PtKS6I (P312) was studied in RPBE, where its unit cell volume equals 273.6 Å³ and its number of formula units Z equals 1.
Hg3Os4Zr3Hf3 (I4mm) was studied in r2SCAN meta-GGA, where its unit cell volume (26 atoms) equals 492.4 Å³.
ScLuSiO5 (C2/c) was studied in r2SCAN meta-GGA, where its volume of the conventional unit cell (64 atoms) equals 798.7 Å³.
Ga3Y2N5 (I4/mmm) was studied in r2SCAN meta-GGA, where its unit cell volume (Z = 2) equals 239.2 Å³.
Within r2SCAN meta-GGA, D022-Ga3Ti is found to have a volume of the unit cell (8 atoms) of 123.5 Å³.
Within DFT (PBEsol), CuAl2Ti3 (P-3m1) is found to have a cell volume V of 91.27 Å³ and a number of atoms in the cell of 6.
HgCdSSe (R3m) was studied in vdW-DF-cx, where its cell volume (hexagonal axes, 12 atoms) equals 319.2 Å³.
ZnTaNO2 (I4/mcm) was studied in r2SCAN meta-GGA, where its conventional cell volume (Z = 4) equals 227.3 Å³.
OsO3 (P6/mmm) was studied in r2SCAN meta-GGA, where its volume of the unit cell equals 169.2 Å³ and its number of formula units Z equals 3.
Li2RhAl (F-43m) was studied in DFT (PBE), where its unit cell volume equals 215.7 Å³ and its number of atoms in the cell equals 16.
Au5AgPt2 (I4/mmm) was studied in EAM (force field), where its conventional cell volume (Z = 2) equals 260.8 Å³ and its volume per atom equals 16.30 Å³.
CsICl2 (R-3m) was studied in SCAN, where its unit cell volume (hexagonal axes, Z = 3) equals 423.5 Å³.
FeHf2Si2 (C2/m) was studied in r²SCAN+rVV10, where its unit cell volume equals 310.6 Å³, its number of formula units Z equals 4 and its volume per atom equals 15.53 Å³.
In2Mg2Ba (I4/mmm) was studied in DFT (PBEsol), where its unit cell volume (Z = 2) equals 289.5 Å³.
Within HSE06 hybrid DFT, HgCdS2 (P-4m2) is found to have a volume of the conventional unit cell (8 atoms) of 205.8 Å³.
Within r2SCAN meta-GGA, lead metavanadate (P-31m) is found to have a unit cell volume of 114.1 Å³, a number of formula units Z of 1 and a volume per atom of 12.68 Å³.
perovskite yttrium scandate was studied in SevenNet-0 (machine-learned potential), where its unit cell volume equals 251.6 Å³ and its number of formula units Z equals 4.
Within DFT (PBE), alpha-ferrous sulfate is found to have a unit cell volume (Z = 4) of 288.4 Å³.
Within DFT (PBEsol), K2HgAs (P63/mmc) is found to have a volume of the unit cell (8 atoms) of 244.2 Å³ and a volume per atom of 30.53 Å³.
Within DFT (PBEsol), CrRuAs2 (Pmc21) is found to have a conventional cell volume (Z = 2) of 118.4 Å³ and a volume per atom of 14.80 Å³.
WTa2N3 (P-62m) was studied in DFT (PBE), where its unit cell volume (Z = 1) equals 67.35 Å³ and its volume per atom equals 11.23 Å³.
In4Ni (Im-3m) was studied in r2SCAN meta-GGA, where its conventional cell volume equals 228.3 Å³, its number of atoms in the cell equals 10 and its volume per atom equals 22.83 Å³.
Within DFT (PBEsol), alpha-V2O5 (Pmmn) is found to have a unit cell volume of 177.9 Å³ and a number of atoms in the cell of 14.
iron(II) oxide (Immm) was studied in r²SCAN+U, where its cell volume V equals 40.84 Å³ and its number of formula units Z equals 2.
ZnGeN2 (P-6m2) was studied in PBE+D3(BJ), where its conventional cell volume equals 51.71 Å³ and its number of formula units Z equals 1.
MoSi2-type Al2Os was studied in PET-OMat (a learned potential that was trained on PBE), at its own relaxed structure and not DFT's, where its cell volume (Z = 2) equals 84.60 Å³.
Within r2SCAN meta-GGA, HfSi2O6 (P42/mnm) is found to have a unit cell volume (Z = 2) of 167.6 Å³.
Within r²SCAN+rVV10, InPo (Pm-3m) is found to have a volume of the conventional unit cell of 60.78 Å³ and a number of formula units Z of 1.
Within LAK, MgTiNi4 (F-43m) is found to have a unit-cell volume (24 atoms) of 309.4 Å³.
anti-ReO3 copper nitride was studied in PET-OMAD-S+D3(BJ) (machine-learned potential), where its volume of the conventional unit cell (Z = 1) equals 51.93 Å³ and its volume per atom equals 12.98 Å³.
Zn2PBr (R3m) was studied in PET-MAD-S 1.6+D3(BJ) (machine-learned potential), where its volume of the unit cell (hexagonal axes, Z = 3) equals 276.4 Å³.
Within DFT (PBEsol), PdCu2Te6 (P-31m) is found to have a cell volume V (Z = 1) of 208.0 Å³ and a volume per atom of 23.12 Å³.